Calculated properties

Task: estimate the HSE06 + spin-orbit coupling result for electrons in BaSnO2 [P21/c].
Answer: highest power factor over relaxation time (300 K) 4.2 ×10¹⁰ W/(m K² s), highest power factor over relaxation time (600 K) 14 ×10¹⁰ W/(m K² s) and highest power factor over relaxation time (900 K) 25 ×10¹⁰ W/(m K² s)

Q: What does HSE06 + spin-orbit coupling give for n-type carriers in ordered Sr0.5Ca0.5O2 [C2/m, no. 12]?
A: The Seebeck coefficient at 600 K (doping 1e+18 per cm³) is -692 μV/K, the Seebeck coefficient at 600 K (doping 1e+19 per cm³) is -494 μV/K, the Seebeck coefficient at 600 K (doping 1e+20 per cm³) is -298 μV/K and the Seebeck coefficient at 600 K (doping 1e+21 per cm³) is -114 μV/K.

Task: estimate the DFT-HSE06 result for Rh4MnHf5 [P4/mmm, no. 123].
Answer: volume 16.9 Å³/atom

Q: What does DFT-r2SCAN give for Ga5Ir2La [Immm, no. 71]?
A: The width of hyperbolic range is 0.00 eV and the mean interband ε2 from 800 to 2500 nm is 31.

Task: estimate the r2SCAN shifted to the HSE06 gap result for Bi3(TeO6)(BO3) [P63].
Answer: onset of direct absorption at 1 per μm 4.16 eV, theoretical onset above band gap 0.14 eV, onset of direct absorption at 10 per μm 4.50 eV, direct absorption at 589 nm 0.00 per μm and efficiency of an ideal solar cell 0.5 μm thick by direct absorption 0.0 %

Q: What does DFT (LDA) give for Ga3In9SbSe11 [P3, no. 143] (widely separated impurity pair) (remark: doubtful: it includes the strain energy of another functional's geometry)?
A: The interaction energy of the pair (negative for attraction) is -0.133 eV.

Q: What does r2SCAN+rVV10 give for BiSr2Ba2SbO [I4mm, no. 107]?
A: The volume is 33.2 Å³/atom.

Q: What does r2SCAN+U give for CoAg2F6 [P42/mnm, no. 136]?
A: The nearest neighbours (Co–F) is 1.84 Å and the nearest neighbours (Ag–F) is 2.18 Å.

Task: estimate the DFT-r2SCAN result for LaP6N12H4 [Aem2].
Answer: magnetisation 0.047 T

Q: What does DFT-HSE06 give for N on C's site next to N on C's site in 3C-SiC [F-43m] (remark: shallow levels aren't counted)?
A: The only stable charge is 2 e.

Task: estimate the DFT-r2SCAN result for Pd6Y2B [R-3m, no. 166].
Answer: mean Bader charge (Y) 1.79 e, mean Bader charge (Pd) -0.62 e and mean Bader charge (B) 0.14 e

Q: What does DFT-r2SCAN give for AgPd2Ba3 [R-3c, no. 167]?
A: The absorption of a small sphere in water (400 to 700 nm) is 25 μm²/μm³ and the absorption of a small sphere in water (700 to 1350 nm) is 8.6 μm²/μm³.

Task: estimate the DFT-r2SCAN result for CrAgBaTe3 [P21/m, no. 11] (ferromagnetically ordered).
Answer: formation energy -0.90 eV/atom

Task: estimate the DFT-r2SCAN result for a (112)-oriented In4PdSr surface [Cmcm, no. 63] (top layer In, then Pd).
Answer: work function 3.76 eV

Task: estimate the MACE-MPA-0 (machine-learned potential) result for MgZn4O5 [C2/m].
Answer: volume 10.1 Å³/atom

Q: What does DFT-r2SCAN give for Bi2MgO6 [P-31m]?
A: The lattice thermal conductivity along a at 300 K by the Boltzmann equation in r2SCAN is 7.75 W/(m K), the lattice thermal conductivity along b at 300 K by the Boltzmann equation in r2SCAN is 7.75 W/(m K), the lattice thermal conductivity along c at 300 K by the Boltzmann equation in r2SCAN is 4.93 W/(m K), the free path beyond which half of the heat is carried at 300 K by the Boltzmann equation in r2SCAN is 33.5 nm, the mean lattice thermal conductivity with one isotope of each element at 300 K by the Boltzmann equation in r2SCAN is 6.83 W/(m K) and the share of the heat-carrying phonons' scattering that is by four-phonon collisions at 300 K by the Boltzmann equation in r2SCAN is 6.4 %.